Simulation summary

r²SCAN+rVV10 gives Fd-3m C(111) on F-43m InP(111)B, fit 3 a shortest distance across of 1.87 Å.

isotropic Eliashberg theory in r²SCAN predicts that tetragonal Ca2 Ga9 Ru5 [I4/mmm] has a superconducting temperature by isotropic Eliashberg theory in r2SCAN, with any correction for spin-orbit coupling of 0.0 K.